At the r²SCAN level, the (111) surface of half-Heusler ThPtSn (terminated by Sn over Pt, from the bulk band edges) shows a CBM depth below vacuum of 3.9 eV. At the r²SCAN+rVV10 level, the (011̄2) surface of rhombohedral LaY₂ScSe₆ (R3, rhombohedral) (terminated by 2 Se over La, from the bulk band edges) shows a CBM depth below vacuum of 3.3 eV. At the r²SCAN level, the (112̄2) surface of trigonal CaTiTeO₆ (P312, trigonal) (terminated by O over 2 O, from the bulk band edges) shows a CBM depth below vacuum of 4.8 eV. At the HSE level, the (512) surface of Ca3HfZr2N6 (C2/m) (ending in CaZrN2 (out of Ca3HfZr2N6) over Ca2HfZrN4 (out of Ca3HfZr2N6) and Ca3HfZr2N6, from the bulk band edges) shows a CBM depth below vacuum of 2.5 eV. At the HSE level, the (110) surface of PbZrO3 (I4/mcm) (ending in Pb2O2 over O, from the bulk band edges) shows a CBM depth below vacuum of 2.0 eV. According to r²SCAN, the (001) surface of triclinic SrCaYBiO₆ (P1̄, triclinic) (terminated by SrCaO₂ over O, from the bulk band edges) has a CBM depth below vacuum of 2.3 eV. At the r²SCAN level, the (112̄0) surface of hexagonal LiBa₂AgP₂ (P6̄m2, hexagonal) (film thickness 8.9 Å) shows a CBM depth below vacuum of 2.1 eV. At the r²SCAN+rVV10 level, the (001) surface of tetragonal ZnIn₂SnSb₄ (I4̄2m, tetragonal) (terminated by half a plane of Sb over 2 In, from the bulk band edges) shows a CBM depth below vacuum of 4.5 eV. At the GAM level, the (001) surface of BaTiO3 (C2/m) (6.0 Å film) shows a CBM depth below vacuum of 2.0 eV. Experimentally, BaTiO3 (P4mm) has a surface electron affinity of 3.82 eV. At the r²SCAN level, the (101) surface of triclinic ordered Ga₀.₅Al₁.₅O₃ (P1̄, triclinic) (terminated by GaAl over 2 O, from the bulk band edges) shows a CBM depth below vacuum of 3.6 eV. At the r²SCAN+U level, the (101) surface of tetragonal SrCrF₄ (I4/mcm, tetragonal) (terminated by F over Cr, from the bulk band edges) shows a CBM depth below vacuum of 2.1 eV. At the r²SCAN+rVV10 level, the (001) surface of orthorhombic BaBi₂S₄ (Cmcm, orthorhombic) (terminated by BaS over S, from the bulk band edges) shows a CBM depth below vacuum of 3.4 eV.